Compound; Symmetry; Method; Remark; Result
MgCu2GeO4; #82; HISS; -; "unit-cell volume 189.0 Å³; number of formula units Z 2"
AgMo7Se16; #8; r2SCAN+rVV10; -; "unit-cell volume 1014 Å³; number of atoms in the cell 48"
Ag3Al; #25; PET-MAD-S 1.6 (machine-learned potential); -; "conventional cell volume 66.74 Å³; number of formula units Z 1"
LiH; Fm-3m; PET-OMAD-S (machine-learned potential); -; "cell volume 62.42 Å³; number of formula units Z 4"
3C-gallium monophosphide; -; r2SCAN meta-GGA; -; "unit cell volume 162.1 Å³; number of atoms in the cell 8"
Zr4InC2; Cmcm; r2SCAN meta-GGA; -; "conventional cell volume 487.5 Å³; number of atoms in the cell 28"
AgCd2GaS4; #31; DFT (PBEsol); -; "conventional cell volume 365.3 Å³; number of atoms in the cell 16; volume per atom 22.83 Å³"
Sc6Cr2InS3; #12; MACE-MPA-0 (machine-learned potential); not the ground state; "cell volume 487.1 Å³; number of formula units Z 2"
SrCu2SiSe4; #121; BEEF-vdW; -; unit cell volume (Z = 2) 385.1 Å³
In7Sb; #187; TPSS; -; "volume of the unit cell 213.0 Å³; number of atoms in the cell 8"
Cu2CdSiS2Se2; #42; r2SCAN meta-GGA; -; "unit cell volume (Z = 4) 662.4 Å³; volume per atom 20.70 Å³"
CsPaOBr4; C2/m; r2SCAN+rVV10; -; volume of the conventional unit cell (Z = 2) 452.1 Å³